rhombohedral Y18Cu6TiSi5S42 (R3, rhombohedral) was studied in HSEsol, where its volume equals 19.4 Å³ per atom. Within r2SCAN+rVV10, monoclinic Cu2MnTe3 (P21/m, monoclinic) is found to have a site moments (Mn) of 3.88 μB. orthorhombic CuAgIn2 (Imm2, orthorhombic) was studied in r2SCAN, where its wavelength (dip in reflectance) equals 640 nm and its reflectance (dip in reflectance) equals 71 %. orthorhombic ScPdIn2 (Cmcm, orthorhombic) was studied in r2SCAN+D3(BJ)-ATM, where its density of states within about 0.2 eV of the Fermi level equals 0.399 states/eV per atom. wurtzite beryllia ((10-10) plane strained biaxially by +1%) was studied in r2SCAN, where its lattice constant c equals 4.414 Å, its density equals 2.986 g/cm³, its mean distance to the nearest neighbour equals 1.644 Å, its shortest distance from Be to its first shell of neighbours equals 1.644 Å, its longest distance from Be to its first shell of neighbours equals 1.665 Å and its strain normal to the (10-10) plane equals -0.448 %. Experimentally, unstrained BeO (alpha, hexagonal, P63mc) has a density of 3 g/cm³. Experimentally, unstrained BeO (bromellite, wurtzite type, P63mc) has a = 2.69, c = 4.34 Å. Within SCAN, full-Heusler NbFe2Ga is found to have a volume of 12.7 Å³ per atom. Within r2SCAN+rVV10, monoclinic CuTiS2 (Pm, monoclinic) is found to have a calculated band gap of 0.00 eV. Within r2SCAN, Mg3Ni2In4 (C2/m) is found to have a shear modulus of 20.3 GPa, a Young's modulus of 54.0 GPa, a Poisson ratio of 0.33, a density of 5.99 g/cm³, a hydrostatic bulk modulus of 45.9 GPa and a universal anisotropy index of 3.4. orthorhombic Cd2ZnTe2Se (Cmc21, orthorhombic) was studied in r2SCAN+rVV10, where its electron density of states mass equals 0.10 m_e, its effective density of conduction states at 300 K equals 8.5e+17 per cm³, its distance to the next conduction band equals 0.61 eV, its hole mass equals 0.67 m_e, its hole density of states mass equals 0.82 m_e and its effective density of valence states at 300 K equals 1.9e+19 per cm³. LiV4OF11 (P1) was studied in r2SCAN+U, where its other spins edge below the valence band top equals 3.02 eV and its other spins edge above the conduction band bottom equals 1.37 eV. Within r2SCAN, tetragonal Mn3Ga2Cr12Se24 (I-4m2, tetragonal) is found to have an electron density of states mass of 0.38 m_e, an effective density of conduction states at 300 K of 5.8e+18 per cm³, a distance to the next conduction band of its spin of 0.60 eV, a distance to the conduction bottom of the other spin of 0.13 eV, a hole mass of 3.3 m_e and a hole density of states mass of 2.6 m_e. A lithium-on-mercury antisite in orthorhombic CsLiHgS2 (Cmme, orthorhombic) was studied in r2SCAN+rVV10 with HSE06 band edges, where its unpaired electrons (charge +1) equals 0.00, its unpaired electrons (charge 0) equals 1 and its unpaired electrons (charge -1) equals 0.00. orthorhombic PdGe2 (Pnnm, orthorhombic) was studied in r2SCAN, where its volume equals 17.6 Å³ per atom. Within r2SCAN, FeAu (P4/mmm) is found to have an interband ε2 (3 eV) of 10 and an interband ε2 (5 eV) of 6.9. hexagonal Rh3Ir (P63/mmc, hexagonal) was studied in PBEsol, where its formation energy equals 0.04 eV per atom. NbPdSe5 (Cmcm) was studied in r2SCAN+rVV10, where its states at the Fermi level per eV per atom of its element (Pd 4d) equals 0.13, its states at the Fermi level per eV per atom of its element (Nb 4d) equals 0.091 and its states at the Fermi level per eV per atom of its element (Se 4p) equals 0.23. Within r2SCAN+rVV10 shifted to the HSE06 gap, C19H16AuClN2 (Cc) is found to have a refractive index at 589 nm (at 4° from c) of 1.82, a refractive index at 589 nm (along b) of 1.85 and a refractive index at 589 nm (nearly perpendicular to the bc plane) of 2.13. Within r2SCAN with HSE06 band edges, a sulfur substitutional on oxygen in C-type yttria (at the allowed chemical potentials that minimize its formation energy) (remark: further charges may be stable) is found to have a formation energy with Fermi level at valence band top (charge +4) of -3.06 eV, a formation energy with Fermi level at valence band top (charge +3) of -1.47 eV, a formation energy with Fermi level at valence band top (charge +2) of -1.20 eV and a formation energy with Fermi level at valence band top (charge 0) of 2.15 eV. Within r2SCAN, orthorhombic Ca2Pd2Pt6P (Amm2, orthorhombic) is found to have a plasma frequency of 3.48 eV, a rms Fermi velocity of 4.67 ×10⁵ m/s, a resistivity times mean free path of 20.0 ×10⁻¹⁶ Ω m², a lowest plasma frequency of 2.23 eV, a highest plasma frequency of 4.45 eV and a resistivity times mean free path along best axis of 12.8 ×10⁻¹⁶ Ω m². La2ScZrAs4 (P2/m) was studied in r2SCAN, where its calculated band gap equals 0.00 eV. orthorhombic Ta6Mo5Pt (Immm, orthorhombic) was studied in r2SCAN, where its plasma frequency equals 4.47 eV, its rms Fermi velocity equals 5.31 ×10⁵ m/s, its resistivity times mean free path equals 14.2 ×10⁻¹⁶ Ω m², its lowest plasma frequency equals 4.23 eV, its highest plasma frequency equals 4.86 eV and its resistivity times mean free path along best axis equals 12.5 ×10⁻¹⁶ Ω m². Within r2SCAN, Mg6Pd5As (Immm) is found to have a volume of 16.2 Å³ per atom. dhcp praseodymium was studied in r2SCAN, where its bulk modulus equals 32 GPa. Experiment gives it a bulk modulus of 29.5 GPa (polycrystal, 300 K). Within r2SCAN, orthorhombic SmIr2B2 (Fddd, orthorhombic) is found to have a states at Fermi level with spin-orbit coupling of 0.39 per eV per atom. Within r2SCAN with HSE06 band edges, tetragonal ordered In0.5Al0.5N (I-42d, tetragonal) is found to have a p type limit above valence band of 0.25 eV and a n type limit below conduction band of -1.59 eV. Within r2SCAN, orthorhombic AgInZrS4 (Imma, orthorhombic) is found to have a rms displacement at 298 K (Zr, a) of 0.110 Å, a rms displacement at 298 K (Zr, b) of 0.133 Å, a rms displacement at 298 K (Zr, c) of 0.127 Å, a rms displacement at 298 K (S, a) of 0.104 Å, a rms displacement at 298 K (S, b) of 0.103 Å and a rms displacement at 298 K (S, c) of 0.109 Å. NiVTe5 (Cmcm) was studied in r2SCAN+rVV10, where its mean Bader charge (Ni) equals 0.01 e, its mean Bader charge (V) equals 1.13 e and its mean Bader charge (Te) equals -0.23 e. Within r2SCAN, tetragonal YCu4As2 (P42/mnm, tetragonal) is found to have a states at the Fermi level per eV per atom of its element (Y 4d) of 0.69, a states at the Fermi level per eV per atom of its element (Cu 3d) of 0.080, a states at the Fermi level per eV per atom of its element (As 4s) of 0.026 and a states at the Fermi level per eV per atom of its element (As 4p) of 0.16. tetragonal ZrTaNb (I4mm, tetragonal) was studied in r2SCAN, where its states at Fermi level with spin-orbit coupling equals 1.24 per eV per atom and its cohesive energy with spin-orbit coupling equals 6.40 eV/atom. orthorhombic Ba3Y2O6 (Pbam, orthorhombic) was studied in HSE06, where its calculated least direct gap equals 4.24 eV and its calculated band gap with spin-orbit coupling equals 3.95 eV. Mn2RuAl3 (Pmma) was studied in r2SCAN, where its shear modulus equals 92 GPa and its Young's modulus equals 218 GPa. Within r2SCAN + spin-orbit coupling, conduction-band electrons in rhombohedral Lu2(CN2)3 (lutetium carbodiimide) (R-3c, rhombohedral) is found to have a Seebeck coefficient at 600 K (doping 1e+18 per cm³) of -776 μV/K, a Seebeck coefficient at 600 K (doping 1e+19 per cm³) of -578 μV/K, a Seebeck coefficient at 600 K (doping 1e+20 per cm³) of -380 μV/K and a Seebeck coefficient at 600 K (doping 1e+21 per cm³) of -184 μV/K.